Within r2SCAN+U, Ca2Ti5O9 (space group P-1) is found to have a unit cell volume of 352.6 Å³ and a number of formula units Z of 2.

Within DFT-PBEsol, Ti$_4$CrGa$_3$ (space group I4/mmm, #139) is found to have a volume of the conventional unit cell of 235.0 Å³ and a number of formula units Z of 2.